DFT results

- MoAu5 (P-62m), +2% biaxial strain in (0001), no Poisson relaxation: r²SCAN net spin moment 0.25 Bohr magnetons per atom
- Y3ScS6 (P21/m): r²SCAN shifted to the HSE06 gap refractive index at 589 nm for light polarized at 9° to a 2.74, refractive index at 589 nm nearly normal to the ab plane 2.75, refractive index nb at 589 nm 2.77